* CuNiSi₂Sr (I4̄m2): r²SCAN bulk modulus 94 GPa
* KLiRbTe₄V (I4̄): PBEsol hole mass (harmonic mean over directions) 1.745 m_e
* AgInW₂O₈ (silver indium tungstate) (P2/c), In_Ag defect, in the growth that favours it most: r²SCAN with HSE06 band edges (remark: further charges may be stable) formation energy with Fermi level at valence band top (charge +2) -2.80 eV, formation energy with Fermi level at valence band top (charge +1) -0.24 eV, formation energy with Fermi level at valence band top (charge 0) 2.29 eV
* CsCuO₄V (Pna2₁): r²SCAN+U net moment 0.00 μB/atom
* K3PuBr6 (R-3): r²SCAN+U energy of formation -2.00 eV/atom
* C₄Si₃Ti (Pmm2): SevenNet-l3i5 (machine-learned potential) lowest optical phonon at the zone centre (negative if imaginary) 162.3 cm⁻¹
* t-ZrO₂(001) covered by ZnWO₄(110): r²SCAN+rVV10 work of separation 1.17 J/m², shortest distance across 1.96 Å, interface dipole 0.510 eV
* I4/mmm Sr4As2O(001) on Ia-3 Sc2O3(100): r²SCAN+rVV10 with HSE06 band edges valence offset (film less substrate) 4.14 eV, conduction offset (film less substrate) 0.20 eV
* B₂BiO₆Sc (R3̄), Pb_Bi defect: HSE06 transition level above valence band (+1/-1) 1.26 eV, transition level below conduction band (+1/-1) 3.86 eV
* AsPSn (Pbam): r²SCAN+rVV10 bulk modulus 29 GPa
* P₁₄Sr₃ (P2₁/c), As_P defect, site 4e at 0.43 0.55 0.82: HSE06 transition level above valence band (+2/0) 0.23 eV, transition level below conduction band (+2/0) 2.31 eV
* Mn2Fe2Ni2GaAl (P-4m2): r²SCAN states at the Fermi level 0.58 per eV per atom
* Ba₄KOSb₃ (I4/mcm): r²SCAN and r²SCAN+rVV10 electronic permittivity 6.95, ionic permittivity 7.77, refractive index 2.64, birefringence 0.029, reflectance below the gap 0.202, electronic polarisability 51.3 Å³ per formula unit
* CdCu₂GeS₂Se₂ (Fmm2): PBEsol lowest optical phonon at the zone centre (negative if imaginary) 49.32 cm⁻¹, mean lattice thermal conductivity at 300 K 4.213 W/(m K), mean lattice thermal conductivity at 300 K with a single isotope of each element 4.253 W/(m K)
* CdF₄Na (P2₁/c): r²SCAN shifted to the HSE06 gap computed onset above band gap 0.05 eV, onset of direct absorption at 10 per μm 1.54 eV, efficiency of an ideal solar cell 0.5 μm thick by direct absorption 30.3 %
* AgCdCl₆ (P1̄): r²SCAN+rVV10 shifted to the HSE06 gap computed onset above band gap 0.03 eV, onset of direct absorption at 10 per μm 1.60 eV, direct absorption at 589 nm 14 per μm, efficiency of an ideal solar cell 0.5 μm thick by direct absorption 28.9 %
* BaMn₂O₃ (Immm): r²SCAN+U isochoric specific heat at 298 K 0.440 J/(g K)
* amorphous Hf58La34Sr8 oxide: r²SCAN+rVV10 (remark: a learned potential made the glass; this method failed its lab check; its conductivities tend to be low) Allen-Feldman thermal conductivity at 300 K 0.740 W/(m K), thermal diffusivity at 300 K 0.322 mm²/s
* CsF₂H₄N (Pnma): r²SCAN mean electron mass 0.52 m_e
* Fmmm Rb2P3(001) on P21/c ZrO2(11-1): r²SCAN+rVV10 with HSE06 band edges valence offset (film less substrate) 4.75 eV, conduction offset (film less substrate) 0.90 eV
* B₅CuO₁₀Tb (Ibam), at 600 K: r²SCAN cubic forces at classical thermal displacements percent of harmonic 18, four phonon percent of heat carrying phonons scattering 22, tunnelling percent of conductivity 33
* RhTa₃ (Pm3̄n): PBEsol net moment 0.00 μB/atom
* IMnNiO₆ (C2/c): r²SCAN+U other spins edge below the valence band top 0.75 eV, other spins edge above the conduction band bottom 1.77 eV
* Mn₃PdS₆ (R3̄): r²SCAN states at the Fermi level 0.23 per eV per atom
* Ga₂Pd₄Y (P4₂/mnm): r²SCAN electrons per atom (filled shells, Ga 4p) 2.2, band centre from the Fermi level (filled shells, Ga 4p) -3.33 eV
* C₁₀H₁₆O₅ (P1), at 2 GPa: rVV10 (remark: without LO-TO splitting) top optical phonon 3305 cm-1
* amorphous Si61Y39 oxynitride with 29% N: r²SCAN+rVV10 (remark: a learned potential made the glass) mean Born charge (N) -2.37 e, mean Born charge (O) -2.06 e, mean Born charge (Si) 3.17 e, mean Born charge (Y) 3.71 e
* Ir₉NiTi₂ (P4/mmm), Hᵢ⁰ defect, 48-atom cell: PBEsol density of states within about 0.4 eV of the Fermi level 0.901 states/eV per atom
* BBa₄Mn₃O₁₀ (Amm2): r²SCAN+U shifted to the HSE06 gap refractive index at 589 nm (along a) 2.19, refractive index at 589 nm (along b) 2.13, refractive index at 589 nm (along c) 2.15
* FeSbO4 (Pbcn): Boltzmann equation in r²SCAN+U share of the lattice thermal conductivity that is tunnelling between modes at 300 K by the Boltzmann equation in r2SCAN+U 5.38 %, mean width of the phonons, as a share of their frequency, at 300 K by the Boltzmann equation in r2SCAN+U 1.56 %
* half-Heusler ZrIrAs (F-43m): SCAN+rVV10 volume 18.7 Å³/atom
* Ca2Ir2In (C2/c): r²SCAN plasma frequency 2.66 eV, rms Fermi velocity 3.31 ×10⁵ m/s, resistivity times mean free path 25.6 ×10⁻¹⁶ Ω m², lowest plasma frequency 2.15 eV, highest plasma frequency 3.16 eV, resistivity times mean free path along best axis 20.0 ×10⁻¹⁶ Ω m²